First-principles data

| Crystal | Symmetry | Method | Result |
|---|---|---|---|
| tetragonal Zn₅Se₄S | I-4 | optB86b-vdW | conventional cell volume 445.8 Å³; number of atoms in the cell 20; volume per atom 22.29 Å³ |
| tetragonal rubidium aluminum fluoride (RbAl₂F₇) | P4/mmm | HSE | conventional cell volume (Z = 1) 131.8 Å³; volume per atom 13.18 Å³ |
| half-Heusler ZrNiSn | F-43m | r²SCAN | conventional cell volume 228.6 Å³; number of atoms in the cell 12; volume per atom 19.05 Å³ |
| tetragonal Ti₂GeO₆ | P4₂/mnm | r2SCAN+rVV10 | conventional cell volume 179.8 Å³; number of formula units Z 2 |
| half-Heusler TiRuSb | - | r2SCAN+rVV10 | conventional cell volume (Z = 4) 227.9 Å³ |
| Sr2CaSbBr2Cl | P4/mmm | r²SCAN | conventional cell volume 247.9 Å³; number of formula units Z 1 |
| HfZr2Ti5N4 | Amm2 | GGA-PBEsol | conventional cell volume 320.0 Å³; number of formula units Z 2 |
| tetragonal intermetallic Sc₂AlGa | P4/mmm | SG4 | conventional cell volume 74.19 Å³; number of formula units Z 1 |
| tetragonal barium nickel rhodium phosphide (BaNiRhP₂) | I-4m2 | MACE-MPA-0 (machine-learned potential) | conventional cell volume 196.6 Å³; number of formula units Z 2 |
| orthorhombic cesium magnesium iron telluride (CsMgFeTe₃) | Cmcm | HSE | conventional cell volume 850.8 Å³; number of formula units Z 4 |
| cubic barium zirconium lead oxide (Ba₂ZrPbO₆) | Fm-3m | PET-OMAD-S (machine-learned potential) | conventional cell volume (40 atoms) 605.8 Å³ |
| monoclinic GeSn₂N₄ | Pm | PET-OMAD-S (machine-learned potential) | conventional cell volume 206.2 Å³; number of atoms in the cell 14; volume per atom 14.73 Å³ |
| monoclinic Sr₂CuAgAl₄Si₂ | C2 | r2SCAN+D3(BJ)-ATM | conventional cell volume 395.8 Å³; number of atoms in the cell 20 |
| Na2MgS2 | Ibam | r2SCANh | conventional cell volume 447.6 Å³; number of formula units Z 4; volume per atom 22.38 Å³ |
| Sn5Ge2Si3 | Imm2 | HSE | conventional cell volume 552.2 Å³; number of atoms in the cell 20 |
| orthorhombic magnesium nickel sulfide (Mg₂NiS₄) | Imma | r²SCAN | conventional cell volume 528.6 Å³; number of formula units Z 4 |
| trigonal In₃GaSe₂S₂ | P3m1 | PET-OMat-S+D3(BJ) (machine-learned potential) | conventional cell volume 213.3 Å³; number of formula units Z 1 |
| trigonal Sr₃OTe₂ | P-3m1 | LDA | conventional cell volume 166.0 Å³; number of atoms in the cell 6 |
| Zn2ZrO4 | Pc | r²SCAN | conventional cell volume 651.3 Å³; number of atoms in the cell 56 |
| tetragonal intermetallic Ti₃W₂Rh | P4/mmm | GGA-PBEsol | conventional cell volume (6 atoms) 90.62 Å³; volume per atom 15.10 Å³ |
| monoclinic gallium aluminum phosphide (GaAl₅P₆) | Cm | GGA-PBE | conventional cell volume 500.8 Å³; number of formula units Z 2 |
| trigonal TiW₃Si₂C₆ | P3m1 | GGA-PBEsol | conventional cell volume 142.9 Å³; number of formula units Z 1 |
| orthorhombic lithium magnesium zirconium oxide (Li₂MgZrO₄) | Imm2 | r²SCAN | conventional cell volume (Z = 6) 478.6 Å³ |
| tetragonal intermetallic Zr₃Cu₂Al | P4/mmm | r²SCAN | conventional cell volume (Z = 1) 107.5 Å³ |